Computed values

1. Hg2Cd2ZnTe5 (I-4m2): r2SCAN+rVV10 K0 45 GPa
2. WSSe (Pnnm), sheet, 1 layer: PET-OMAD-S+D3(BJ) (machine-learned potential) cleaving energy 0.91 J m-2
3. ZrMo (P4/nmm): r2SCAN+D3(BJ)-ATM bulk resistivity × MFP, c direction 13.11 10⁻¹⁶ Ω m²
4. MnAl2Se3S (P1): r²SCAN elastic constant C44 32.9 GPa, elastic constant C55 33.2 GPa, elastic constant C66 27.6 GPa, elastic constant C14 1.2 GPa, elastic constant C15 -3.2 GPa, elastic constant C16 3.3 GPa
5. Er2Mn2O7 (Fd-3m), (2 1 1) surface plane, terminated by a half layer of ErMn, with 2 O beneath, from the bulk band edges: r2SCAN+U (remark: 4f levels left out) surface electron affinity 4.44 eV
6. Nb3Mo3AlSn (R3), (10-14) surface plane: r²SCAN γ_surf 2.48 J m-2
7. C13H18BrNO (P21): r2SCAN+rVV10 ⟨V_Bader⟩(C) 9.2 Å3, ⟨V_Bader⟩(H) 6.5 Å3, ⟨V_Bader⟩(O) 15.0 Å3, ⟨V_Bader⟩(N) 9.4 Å3, ⟨V_Bader⟩(Br) 38.8 Å3
8. LuNbxTa1−xO4 (x = 0.35) (C2/c), chemically disordered alloy: r²SCAN mean atomic volume 11.8 Å³/atom
9. Ag2NiVS4 (P-42m): r2SCAN shifted to the HSE06 gap calculated onset–gap separation (E_onset − E_gap) 0.02 eV, threshold energy for direct absorption of 10 per micrometer 1.84 eV, α_dir(589 nm) 10 per μm, maximum theoretical PV efficiency for a 0.5-micrometer-thick absorber (direct absorption only) 28.4 %
10. Mg2CdZnSe4 (I-42m), Li-on-Zn substitution (Li_Zn): DD-RSH-CAM (1-/1+) transition level above the valence band 0.86 eV, (1-/1+) transition level below the conduction band 2.59 eV
11. Cu2ZnSiSe4 (I-4), holes: r2SCAN+SOC (remark: The undoped crystal's own electrons and holes change the coefficient by 10 μV/K or more up to 10¹⁸ per cm³ at 900 K, and the second set's often at heavier doping and lower temperature too. Those values hang on the gap, and on giving electrons and holes the same relaxation time. r2SCAN usually makes a gap too narrow. HSE06 gives these bands a gap of 1.87 eV) maximum PF/τ at 300 K with a Seebeck coefficient of at least 100 μV/K in magnitude 15 ×10¹⁰ W/(m K² s)
12. CoIr (Pmmn): r²SCAN shortest Co–Ir bond length 2.60 Å
13. kyanite (Al2SiO5): r2SCAN shifted to the HSE06 gap threshold energy for direct absorption of 1 per micrometer 8.04 eV, calculated onset–gap separation (E_onset − E_gap) 0.34 eV, threshold energy for direct absorption of 10 per micrometer 8.90 eV, α_dir(589 nm) 0.00 per μm, maximum theoretical PV efficiency for a 0.5-micrometer-thick absorber (direct absorption only) 0.0 %
14. Sr3Mn2O8 (R-3m), (01-15) surface plane, O-terminated, with 2 O beneath: r2SCAN+U local moment on the manganese atoms nearest the surface 1.53 μ_B
15. elpasolite Cs2KAlF6 (Fm-3m): r²SCAN average partial charge on cesium by Bader partitioning 0.92 e, average partial charge on potassium by Bader partitioning 0.89 e, average partial charge on aluminum by Bader partitioning 2.63 e, average partial charge on fluorine by Bader partitioning -0.89 e
16. NaTlCu2F8 (I422): r²SCAN magnetization M 0.00 μB per atom